First-principles data

Within PBEsol+DMFT, Al8NiTa2Ti (space group Fmmm, #69) (Fmmm order with 80% unlike pairs) is found to have an electronic heat capacity coefficient γ of 13.87 mJ/(mol K²).
MoRh2W (space group Pmm2, #25) was studied in PBEsol+DMFT, where its electronic heat capacity coefficient γ equals 7.608 mJ/(mol K²).
Within PBEsol+DMFT, NiRh (space group P4/mmm, #123) is found to have an electronic heat capacity coefficient γ of 9.898 mJ/(mol K²).
BaCoNiP2 (space group I-4m2, #119) was studied in PBEsol+DMFT, where its electronic heat capacity coefficient γ equals 12.635 mJ/(mol K²).
Within PBEsol+DMFT, Co4Cr3Fe (space group I4/mmm, #139) is found to have an electronic heat capacity coefficient γ of 37.968 mJ/(mol K²).
Within PBEsol+DMFT, 1T-VS2 (space group P-3m1) (+2.4% uniaxial strain along [11-20]) is found to have an electronic heat capacity coefficient γ of 11.583 mJ/(mol K²).
NbTaW6 (space group Cmmm, #65) was studied in PBEsol+DMFT, where its electronic heat capacity coefficient γ equals 7.264 mJ/(mol K²).
Within PBEsol+DMFT, Co2CuNiP2 (space group P-4m2, #115) is found to have an electronic heat capacity coefficient γ of 9.624 mJ/(mol K²).
AuNb6Pt (space group Pm-3, #200) was studied in PBEsol+DMFT, where its electronic heat capacity coefficient γ equals 30.928 mJ/(mol K²).
ZrRu3C (space group Pm-3m) was studied in PBEsol+DMFT, where its electronic heat capacity coefficient γ equals 4.490 mJ/(mol K²).
IrNiSi (space group P4/nmm) was studied in PBEsol+DMFT, where its electronic heat capacity coefficient γ equals 7.260 mJ/(mol K²).
B6Sc2Ti (space group P6/mmm, #191) was studied in PBEsol+DMFT, where its electronic heat capacity coefficient γ equals 6.075 mJ/(mol K²).